## Br$_2$Cl$_4$OTc$_2$ (#12)
r2SCAN+rVV10 results
formation energy: -0.94 eV per atom